## Cr2Pd2Ag3Au (Fmmm)
DFT-PBEsol results
K0: 146 GPa